Computed values

TiZr3Se4Te4 (space group P3m1) by PBE+D3(BJ) → cell volume V 303.5 Å³, number of atoms in the cell 12, volume per atom 25.29 Å³
Ga3Al3N5As (space group Pmm2) by r2SCAN → cell volume V 149.2 Å³, number of atoms in the cell 12
LiYPtGe (space group F-43m) by PET-OMAD-S (machine-learned potential) → cell volume V (16 atoms) 270.1 Å³, volume per atom 16.88 Å³
Lu3B5O12 (space group Pmna) by r2SCAN → cell volume V 723.2 Å³, number of atoms in the cell 80, volume per atom 9.040 Å³
Ho5SiS4 (space group I4/m) by r2SCAN → cell volume V (Z = 2) 427.4 Å³, volume per atom 21.37 Å³
RbLaO2 (space group P6_3/mmc) by PBE → cell volume V 161.3 Å³, number of formula units Z 2
KB2BiO6 (space group P-1) by r2SCAN → cell volume V 134.8 Å³, number of formula units Z 1, volume per atom 13.48 Å³
NbMoCu6 (space group P-6m2) by PBEsol → cell volume V 102.3 Å³, number of formula units Z 1